Calculated properties

Task: estimate the HSE06 result for Ge on In's site next to Ge on In's site in bixbyite In2O3 (Ia-3).
Answer: binding energy E<sub>b</sub> for (Ge<sub>In</sub>-Ge<sub>In</sub>) (q = +2) from Ge<sub>In</sub> (q = +1) + Ge<sub>In</sub> (q = +1) (energy cost of separating the pair) -0.50 eV

Task: estimate the HSE06 result for the Va<sub>Hf</sub>–F<sub>O</sub> center in baddeleyite-type HfO<sub>2</sub> (remark: the host may rearrange around F_O–v_Hf(-1); the host may rearrange around v_Hf(-2)).
Answer: binding energy E<sub>b</sub> for (F<sub>O</sub>-Va<sub>Hf</sub>) (q = -1) from F<sub>O</sub> (q = +1) + Va<sub>Hf</sub> (q = -2) (energy cost of separating the pair) 1.38 eV

Q: What does PBE0 give for the Li<sub>i</sub>–Hf<sub>Si</sub> center in alpha-quartz SiO<sub>2</sub> (P3<sub>2</sub>21)?
A: The binding energy E<sub>b</sub> for (Hf<sub>Si</sub>-Li<sub>i</sub>) (q = +1) from Hf<sub>Si</sub> (q = 0) + Li<sub>i</sub> (q = +1) (energy cost of separating the pair) is 0.10 eV.